## SnCdMgO$_4$ (space group Imma, orthorhombic)
r2SCAN meta-GGA results
electrons per atom (filled shells, Cd 4d): 9.9
band centre from the valence band top (filled shells, Cd 4d): -5.98 eV
electrons per atom (filled shells, Sn 5s): 0.7
band centre from the valence band top (filled shells, Sn 5s): -5.92 eV
electrons per atom (filled shells, Sn 5p): 0.9
band centre from the valence band top (filled shells, Sn 5p): -3.33 eV

## Ag3Au2Sn (space group Fddd)
r2SCAN meta-GGA results
electrons per atom (filled shells, Sn 5p): 3.1
band centre from the Fermi level (filled shells, Sn 5p): -3.80 eV

## In$_3$Rh$_2$La$_3$Ge (space group P$\bar{6}$2m, hexagonal)
r2SCAN meta-GGA results
electrons per atom (filled shells, La 5d): 2.1
band centre from the Fermi level (filled shells, La 5d): -2.34 eV
electrons per atom (filled shells, La 4f): 0.2
band centre from the Fermi level (filled shells, La 4f): -1.56 eV
electrons per atom (filled shells, Rh 4d): 8.4
band centre from the Fermi level (filled shells, Rh 4d): -2.05 eV

## AuPd$_4$V (space group Pmmm, orthorhombic)
r2SCAN meta-GGA results
electrons per atom (filled shells, V 3d): 3.7
band centre from the Fermi level (filled shells, V 3d): -1.92 eV
electrons per atom (filled shells, Pd 4d): 9.3
band centre from the Fermi level (filled shells, Pd 4d): -2.83 eV
electrons per atom (filled shells, Au 5d): 9.7
band centre from the Fermi level (filled shells, Au 5d): -4.26 eV

## Ir$_3$Ba$_2$As$_4$ (space group Fmmm, orthorhombic)
r2SCAN meta-GGA results
electrons per atom (filled shells, As 4p): 3.8
band centre from the Fermi level (filled shells, As 4p): -3.85 eV

## TlAgO2 (space group R-3m)
r2SCAN meta-GGA results
electrons per atom (filled shells, Tl 6s): 0.8
band centre from the Fermi level (filled shells, Tl 6s): -5.81 eV
electrons per atom (filled shells, Tl 6p): 0.7
band centre from the Fermi level (filled shells, Tl 6p): -3.49 eV
electrons per atom (filled shells, Ag 4d): 9.7
band centre from the Fermi level (filled shells, Ag 4d): -2.64 eV

## Ga$_8$Ni$_3$Y$_3$ (space group Cm, monoclinic)
r2SCAN meta-GGA results
electrons per atom (filled shells, Ga 4p): 2.2
band centre from the Fermi level (filled shells, Ga 4p): -3.38 eV

## Na$_5$AlP$_2$O$_8$F$_2$ (space group P$\bar{3}$, trigonal)
r2SCAN meta-GGA results
electrons per atom (filled shells, F 2p): 5.7
band centre from the valence band top (filled shells, F 2p): -3.63 eV

## PrCuS2 (space group P2_1/c, no. 14)
r2SCAN meta-GGA results
electrons per atom (filled shells, Pr 5d): 1.9
electrons per atom (filled shells, Cu 3d): 9.7
band centre from the valence band top (filled shells, Cu 3d): -2.01 eV
electrons per atom (filled shells, S 3p): 4.8
band centre from the valence band top (filled shells, S 3p): -3.19 eV

## RhVNbTa (space group P4mm, tetragonal)
r2SCAN meta-GGA results
electrons per atom (filled shells, Rh 4d): 8.2
band centre from the Fermi level (filled shells, Rh 4d): -3.61 eV

## NaGe$_3$As$_3$ (space group Pmc2$_1$, orthorhombic)
r2SCAN+rVV10 results
electrons per atom (filled shells, Ge 4s): 1.5
band centre from the valence band top (filled shells, Ge 4s): -8.25 eV
electrons per atom (filled shells, Ge 4p): 2.5
electrons per atom (filled shells, As 4s): 1.6
band centre from the valence band top (filled shells, As 4s): -10.50 eV
electrons per atom (filled shells, As 4p): 3.6

## MnSb2O4 (space group P42/mbc)
r2SCAN+U results
electrons per atom (filled shells, Mn 3d): 5.2
band centre from the valence band top (filled shells, Mn 3d): -2.56 eV
electrons per atom (filled shells, Sb 5s): 1.5
band centre from the valence band top (filled shells, Sb 5s): -7.35 eV
electrons per atom (filled shells, Sb 5p): 1.6
band centre from the valence band top (filled shells, Sb 5p): -4.59 eV

## Rh$_2$ZrCa (space group P4/mmm, tetragonal)
r2SCAN meta-GGA results
electrons per atom (filled shells, Zr 4d): 2.9
band centre from the Fermi level (filled shells, Zr 4d): -3.03 eV
electrons per atom (filled shells, Rh 4d): 8.5
band centre from the Fermi level (filled shells, Rh 4d): -2.59 eV

## ZnCdTl$_2$Br$_6$ (space group P1, triclinic)
r2SCAN+rVV10 results
electrons per atom (filled shells, Tl 6s): 2.0
band centre from the valence band top (filled shells, Tl 6s): -3.33 eV
electrons per atom (filled shells, Tl 6p): 0.8
electrons per atom (filled shells, Cd 4d): 10
band centre from the valence band top (filled shells, Cd 4d): -7.50 eV
electrons per atom (filled shells, Zn 3d): 10

## Fe$_6$Y$_{12}$Ge (space group Im$\bar{3}$, cubic)
r2SCAN meta-GGA results
electrons per atom (filled shells, Y 4d): 2.1
band centre from the Fermi level (filled shells, Y 4d): -1.50 eV
electrons per atom (filled shells, Fe 3d): 6.8
band centre from the Fermi level (filled shells, Fe 3d): -2.24 eV
electrons per atom (filled shells, Ge 4s): 1.5
band centre from the Fermi level (filled shells, Ge 4s): -8.28 eV

## IrRuVMg (space group F$\bar{4}$3m, cubic)
r2SCAN meta-GGA results
electrons per atom (filled shells, V 3d): 3.8
band centre from the Fermi level (filled shells, V 3d): -2.85 eV
electrons per atom (filled shells, Ru 4d): 7.6
band centre from the Fermi level (filled shells, Ru 4d): -2.72 eV
electrons per atom (filled shells, Ir 5d): 8.1
band centre from the Fermi level (filled shells, Ir 5d): -3.54 eV

## Y$_8$BTe$_3$Se$_3$ (space group R$\bar{3}$m, rhombohedral)
r2SCAN+rVV10 results
electrons per atom (filled shells, Te 5p): 4.5
band centre from the Fermi level (filled shells, Te 5p): -4.12 eV
electrons per atom (filled shells, Se 4p): 4.6
band centre from the Fermi level (filled shells, Se 4p): -5.06 eV

## Mn$_2$TlO$_4$ (space group C2/c, monoclinic)
r2SCAN+U results
electrons per atom (filled shells, Tl 6s): 0.9
band centre from the Fermi level (filled shells, Tl 6s): -6.59 eV
electrons per atom (filled shells, Tl 6p): 0.8
band centre from the Fermi level (filled shells, Tl 6p): -4.81 eV
electrons per atom (filled shells, Mn 3d): 5.0
band centre from the Fermi level (filled shells, Mn 3d): -3.80 eV

## U$_2$CeNa$_3$Se$_6$ (space group C2/m, monoclinic)
r2SCAN+rVV10 results
electrons per atom (filled shells, Ce 5d): 1.8
electrons per atom (filled shells, Ce 4f): 1.3
band centre from the valence band top (filled shells, Ce 4f): -0.44 eV
electrons per atom (filled shells, U 6d): 2.0
electrons per atom (filled shells, U 5f): 3.1
band centre from the valence band top (filled shells, U 5f): -0.42 eV

## NbIrSi (space group Pnma)
r2SCAN meta-GGA results
electrons per atom (filled shells, Nb 4d): 4.3
band centre from the Fermi level (filled shells, Nb 4d): -2.87 eV
electrons per atom (filled shells, Ir 5d): 8.0
band centre from the Fermi level (filled shells, Ir 5d): -3.89 eV
electrons per atom (filled shells, Si 3p): 2.9
band centre from the Fermi level (filled shells, Si 3p): -4.64 eV

## InZnHf$_2$ (space group P4/mmm, tetragonal)
r2SCAN meta-GGA results
electrons per atom (filled shells, Hf 5d): 3.3
band centre from the Fermi level (filled shells, Hf 5d): -1.79 eV
electrons per atom (filled shells, Zn 3d): 9.9
band centre from the Fermi level (filled shells, Zn 3d): -7.27 eV
electrons per atom (filled shells, In 5s): 1.0
band centre from the Fermi level (filled shells, In 5s): -6.34 eV

## Cu$_3$Ni (space group P2/m, monoclinic)
r2SCAN meta-GGA results
electrons per atom (filled shells, Ni 3d): 9.0
band centre from the Fermi level (filled shells, Ni 3d): -1.42 eV
electrons per atom (filled shells, Cu 3d): 9.8
band centre from the Fermi level (filled shells, Cu 3d): -3.00 eV

## Tl$_5$Se$_2$Br (space group I4/mcm, tetragonal)
r2SCAN+rVV10 results
electrons per atom (filled shells, Tl 6s): 1.8
band centre from the valence band top (filled shells, Tl 6s): -5.19 eV
electrons per atom (filled shells, Tl 6p): 1.1
electrons per atom (filled shells, Se 4p): 4.5
band centre from the valence band top (filled shells, Se 4p): -2.28 eV
electrons per atom (filled shells, Br 4p): 5.3

## La2IrCu3Ga4 (space group P-4m2)
r2SCAN meta-GGA results
electrons per atom (filled shells, La 5d): 2.2
band centre from the Fermi level (filled shells, La 5d): -2.50 eV
electrons per atom (filled shells, La 4f): 0.2
band centre from the Fermi level (filled shells, La 4f): -1.79 eV
electrons per atom (filled shells, Ir 5d): 8.1
band centre from the Fermi level (filled shells, Ir 5d): -2.65 eV

## Rh$_2$BiCaO$_6$ (space group R3, rhombohedral)
r2SCAN meta-GGA results
electrons per atom (filled shells, O 2p): 5.0
band centre from the Fermi level (filled shells, O 2p): -4.01 eV

## C$_{18}$H$_{12}$MnNO$_7$ (space group P$\bar{1}$, triclinic)
r2SCAN+rVV10 results
electrons per atom (filled shells, N 2p): 3.6
band centre from the valence band top (filled shells, N 2p): -5.23 eV
electrons per atom (filled shells, H 1s): 0.7
band centre from the valence band top (filled shells, H 1s): -5.98 eV
electrons per atom (filled shells, Mn 3d): 5.9
band centre from the valence band top (filled shells, Mn 3d): -1.85 eV

## Zr4NbC4 (space group I4/m)
r2SCAN meta-GGA results
electrons per atom (filled shells, Zr 4d): 2.8
electrons per atom (filled shells, Nb 4d): 3.9
band centre from the Fermi level (filled shells, Nb 4d): -2.62 eV
electrons per atom (filled shells, C 2p): 3.3
band centre from the Fermi level (filled shells, C 2p): -3.08 eV

## Au$_2$ScYSi$_2$ (space group P3m1, trigonal)
r2SCAN meta-GGA results
electrons per atom (filled shells, Y 4d): 2.2
band centre from the Fermi level (filled shells, Y 4d): -3.46 eV
electrons per atom (filled shells, Sc 3d): 1.9
band centre from the Fermi level (filled shells, Sc 3d): -3.15 eV
electrons per atom (filled shells, Au 5d): 9.5
band centre from the Fermi level (filled shells, Au 5d): -6.25 eV

## Ru$_5$Nb$_2$ZrB$_2$ (space group Cmmm, orthorhombic)
r2SCAN meta-GGA results
electrons per atom (filled shells, Zr 4d): 2.8
band centre from the Fermi level (filled shells, Zr 4d): -2.78 eV
electrons per atom (filled shells, Nb 4d): 4.0
band centre from the Fermi level (filled shells, Nb 4d): -3.01 eV
electrons per atom (filled shells, Ru 4d): 7.2
band centre from the Fermi level (filled shells, Ru 4d): -3.04 eV

## AlAgMg$_5$ (space group C2/c, monoclinic)
r2SCAN meta-GGA results
electrons per atom (filled shells, Ag 4d): 9.9
band centre from the Fermi level (filled shells, Ag 4d): -5.65 eV
electrons per atom (filled shells, Al 3p): 3.3
band centre from the Fermi level (filled shells, Al 3p): -2.75 eV

## AuTi$_{10}$Sb$_5$ (space group I422, tetragonal)
r2SCAN meta-GGA results
electrons per atom (filled shells, Sb 5p): 3.8
band centre from the Fermi level (filled shells, Sb 5p): -3.93 eV

## La$_3$Sb (space group Pm$\bar{3}$m, cubic)
r2SCAN+rVV10 results
electrons per atom (filled shells, La 5d): 2.4
band centre from the Fermi level (filled shells, La 5d): -1.35 eV
electrons per atom (filled shells, La 4f): 0.1
band centre from the Fermi level (filled shells, La 4f): -1.01 eV
electrons per atom (filled shells, Sb 5s): 1.5
band centre from the Fermi level (filled shells, Sb 5s): -9.44 eV